First-principles data

CuAu-ordered InGaP2 in P-4m2, self-trapped hole | r2SCAN (remark: no self-trapped carrier was found) | stabilisation energy of the self-trapped state 0.00 eV
Sc2HfInC in #123, +1.5% uniaxial strain along [110], other dimensions held | vdW-DF-cx | density of states within about 0.2 eV of the Fermi energy 0.413 states/eV per atom | ΔE vs. the undeformed cell 2.849 meV atom⁻¹ | uniaxial stress (+ tensile, − compressive) 3.279 GPa
Zn2TeSe in #122 | r2SCAN | magnetization M 0.00 Bohr magnetons per atom
IrRh2Zn in Cmmm | PBEsol (remark: without LO-TO splitting) | highest-frequency Γ mode without LO–TO splitting 252 cm⁻¹
HfCrGe in #189 | r2SCAN | formation energy per atom -0.48 eV per atom
BaLa2ZnS5 in #140 | Boltzmann equation in r2SCAN | relative coherence contribution to the lattice thermal conductivity at 300 K (r2SCAN) 18.36 % | max/min LTC anisotropy at 300 K (DFT-r2SCAN + BTE) 1.02 | lattice contribution to the thermal conductivity along the least conducting axis at 300 K, calculated by solving the BTE with the r²SCAN functional 1.38 W/m·K | r2SCAN average phonon linewidth-to-frequency ratio at 300 K 3.4 % | Tr(κL)/3 at 300 K from DFT (r2SCAN) and the Boltzmann transport equation 1.38 W/m·K
Y11Ru4In9 in Cmmm | r2SCAN | electric field gradient Vzz at Ru 6.21 ×10²¹ V/m² | Ru-site field-gradient asymmetry parameter 0.63 | modulus of the ruthenium nuclear quadrupole coupling e²Qq/h 69.1 MHz | highest NQR transition frequency for Ru 19.4 MHz
C19H13NO in #2 | r2SCAN+rVV10 | modulus of the nitrogen nuclear quadrupole coupling e²Qq/h 4.19 MHz | highest NQR transition frequency for N 3.17 MHz
La2PtCuGe2 in P-6m2 | HSE06 | cell volume per atom 22.8 A^3/atom
Ru4Al3B2 in P4/mmm | r2SCAN with spin–orbit coupling (remark: The undoped crystal's own electrons and holes change the coefficient by 10 μV/K or more up to 10²¹ per cm³ at 300 K, up to 10²¹ at 600 K and up to 10²¹ at 900 K, and the second set's often at heavier doping and lower temperature too. Those values hang on the overlap, and on giving electrons and holes the same relaxation time. r2SCAN can close a real gap. HSE06 gives these bands no gap) | undoped conductivity σ along lattice vector a divided by scattering time τ at 300 K 150 ×10¹⁸ per Ω m s | undoped conductivity σ along lattice vector a divided by scattering time τ at 600 K 150 ×10¹⁸ per Ω m s | undoped conductivity σ along lattice vector a divided by scattering time τ at 900 K 140 ×10¹⁸ per Ω m s | intrinsic σ/τ along c at 300 K 330 ×10¹⁸ per Ω m s | intrinsic σ/τ along c at 600 K 330 ×10¹⁸ per Ω m s | intrinsic σ/τ along c at 900 K 330 ×10¹⁸ per Ω m s
Pd8In2Te in #123 | r2SCAN | formation energy per atom -0.47 eV per atom
HfS2 on WTeS | r2SCAN+rVV10 | interlayer binding energy 15.69 meV/Å^2 | interlayer separation 3.335 Å | interface dipole (ID) 0.019 eV